Q: What does r2SCAN+rVV10 with HSE06 band edges give for H at an interstitial site in 3R-WSe2?
A: The full width at half maximum of the emission band at room temperature for hole capture at charge 0 is 0.17 eV.

Task: estimate the r2SCAN with HSE06 band edges result for a missing Ba atom in tetragonal BaLa2ZnO5 (space group No. 140) (remark: further charges may be stable).
Answer: free-to-bound emission linewidth at room temperature (electron capture in charge state -1) 0.59 eV

Q: What does r2SCAN with HSE06 band edges give for O-site C in monoclinic P2Te2O9 (space group No. 9) (on the 4a site, fractional coordinates 0.07, 0.09, 0.17) (remark: further charges may be stable)?
A: The free-to-bound emission linewidth at room temperature (electron capture in charge state 0) is 0.71 eV.

Task: estimate the HSE06 hybrid DFT result for a missing Y atom in YAP (YAlO3).
Answer: free-to-bound emission linewidth at room temperature (electron capture in charge state -2) 0.75 eV

Task: estimate the HSE06 hybrid DFT result for the Se self-interstitial in wurtzite CdSe.
Answer: free-to-bound emission linewidth at room temperature (electron capture in charge state +1) 0.33 eV

Q: What does r2SCAN with HSE06 band edges give for Y-site Ge in cubic Y2O3 (space group No. 206) (on the 8a site, fractional coordinates 0, 0, 0)?
A: The full width at half maximum of the emission band at room temperature for hole capture at charge -1 is 0.69 eV.

Q: What does r2SCAN with HSE06 band edges give for S on F's site in cubic BaF2 (space group Fm-3m) (remark: further charges may be stable)?
A: The full width at half maximum of the emission band at room temperature for hole capture at charge -1 is 0.61 eV.

Task: estimate the r2SCAN with HSE06 band edges result for Mg on Y's site in Y3AlO6 (space group Cmc21) (site 8b at 0.19 0.39 0.04).
Answer: free-to-bound emission linewidth at room temperature (electron capture in charge state 0) 0.76 eV

Q: What does r2SCAN with HSE06 band edges give for Ca-site Li in double perovskite Ca3TeO6 (on the 2a site, fractional coordinates 0, 0, 0) (remark: further charges may be stable)?
A: The free-to-bound emission linewidth at room temperature (electron capture in charge state 0) is 0.74 eV.

Task: estimate the r2SCAN with HSE06 band edges result for a missing O atom in rhombohedral alite (Ca3SiO5) (on the 3a site, fractional coordinates 0, 0, 0.94) (remark: further charges may be stable; The perfect crystal gains by a distortion that a defect or a carrier set off in another calculation, so it is probably unstable at 0 K, and these numbers are for the undistorted form).
Answer: full width at half maximum of the emission band at room temperature for hole capture at charge +1 0.79 eV

Task: estimate the r2SCAN with HSE06 band edges result for a missing Br atom in rhombohedral Sr2CuO2Br (space group No. 166).
Answer: full width at half maximum of the emission band at room temperature for hole capture at charge 0 0.47 eV

Task: estimate the r2SCAN with HSE06 band edges result for O-site N in brannerite CdV2O6 (Wyckoff 4i, at 0.33 0 0.87 in direct coordinates).
Answer: free-to-bound emission linewidth at room temperature (electron capture in charge state 0) 0.64 eV

Q: What does r2SCAN with HSE06 band edges give for Al-site Mg in orthorhombic Ca2Al2Hf2O9 (space group No. 60)?
A: The free-to-bound emission linewidth at room temperature (electron capture in charge state 0) is 0.76 eV.

Task: estimate the HSE06 hybrid DFT result for Si-site La in 4H-SiC (on the 2a site, fractional coordinates 0, 0, 0).
Answer: free-to-bound emission linewidth at room temperature (electron capture in charge state 0) 0.45 eV

Q: What does r2SCAN+rVV10 with HSE06 band edges give for a Th-on-K antisite in monoclinic K2ThSeS2 (space group No. 12) (2d position, fractional coordinates 0, 0.5, 0.5)?
A: The full width at half maximum of the emission band at room temperature for hole capture at charge +2 is 0.32 eV.

Task: estimate the r2SCAN with HSE06 band edges result for Sr-site Li in double perovskite Sr2YSbO6.
Answer: free-to-bound emission linewidth at room temperature (electron capture in charge state 0) 0.66 eV